## orthorhombic MoTi₃N₄ (space group Pmmm)
r²SCAN+SOC results
unit cell volume (8 atoms): 76.92 Å³

## rhombohedral LiMn₂GaO₆ (space group R3)
r²SCAN+U results
unit cell volume (hexagonal axes): 278.1 Å³
number of atoms in the cell: 30
volume per atom: 9.270 Å³

## cubic TaCu₄Au (space group F4̄3m)
r2SCAN results
unit cell volume (Z = 4): 314.4 Å³

## trigonal WSSe (space group P3̄m1)
PBE+D3(BJ) results
unit cell volume (Z = 4): 222.8 Å³

## monoclinic SrSiF (space group C2/m)
HSE06 results
unit cell volume: 241.8 Å³
number of atoms in the cell: 12

## cubic CuZr₁₂Sn₃O₃₂ (space group I4̄3m)
r2SCAN results
unit cell volume (Z = 2): 1072 Å³
volume per atom: 11.17 Å³

## NiCu5SnGe (space group Pm)
HSE06 results
unit cell volume (8 atoms): 105.8 Å³
volume per atom: 13.23 Å³

## tetragonal Y₄Te₅ (space group I4/m)
r2SCAN results
unit cell volume (18 atoms): 576.0 Å³

## monoclinic CuGaW₂O₈ (space group P2)
PET-MAD-S 1.6 (machine-learned potential) results
unit cell volume: 128.4 Å³
number of atoms in the cell: 12

## tetragonal Cu₂BeSnTe₄ (space group I4̄)
HSE06 results
unit cell volume: 434.7 Å³
number of formula units Z: 2

## cubic Pb₂RuBiO₆ (space group Fm3̄m)
MACE-MPA-0 (machine-learned potential) results
unit cell volume (Z = 4): 609.9 Å³
volume per atom: 15.25 Å³

## orthorhombic Hf₃NbC₃N (space group Amm2)
BEEF-vdW results
unit cell volume: 192.3 Å³
number of atoms in the cell: 16

## monoclinic Ni₅IrSe₁₂ (space group C2/m)
r²SCAN+rVV10 results
unit cell volume (36 atoms): 688.0 Å³

## Cs2LiCl3 (space group Cmcm)
r2SCAN results
unit cell volume (Z = 4): 760.3 Å³

## YHS (space group P-6m2)
r²SCANh results
unit cell volume (Z = 1): 45.42 Å³

## hexagonal SnGe (space group P6₃mc)
PBE results
unit cell volume: 119.9 Å³
number of formula units Z: 2

## trigonal SrRu₂S₆ (space group P3̄1m)
r2SCAN results
unit cell volume: 171.4 Å³
number of atoms in the cell: 9
volume per atom: 19.05 Å³

## tetragonal CdMn₄S₅ (space group I4/m)
r2SCAN results
unit cell volume (20 atoms): 359.0 Å³

## monoclinic SnPtSSe₃ (space group Cm)
HSE06+D3 results
unit cell volume: 280.1 Å³
number of formula units Z: 2

## cubic CsSb (cesium monoantimonide) (space group F4̄3m)
r2SCAN results
unit cell volume: 671.0 Å³
number of formula units Z: 4
volume per atom: 83.87 Å³

## hexagonal Ag₂B (space group P6₃/mmc)
r2SCAN results
unit cell volume (6 atoms): 85.55 Å³

## SnGe3S4 (space group Pm)
rev-vdW-DF2 results
unit cell volume: 174.7 Å³
number of atoms in the cell: 8

## cubic ScPtRhIn (space group F4̄3m)
optB88-vdW results
unit cell volume: 278.4 Å³
number of atoms in the cell: 16

## hexagonal TiIrSi (space group P6̄m2)
vdW-DF-cx results
unit cell volume (3 atoms): 42.95 Å³